First-principles data

orthorhombic Sr2ZnS3 (Pnma) by r2SCAN → conventional cell volume (Z = 4) 567.6 Å³
AuBi (P63/mmc) by WC → unit cell volume (4 atoms) 100.9 Å³
hexagonal YScH6O6 (P-6) by PBEsol → volume of the unit cell 110.0 Å³, number of atoms in the cell 14
tetragonal ordered CaRu2BSn1.5Si0.5 (I4mm) by LDA → unit cell volume (24 atoms) 404.2 Å³, volume per atom 16.84 Å³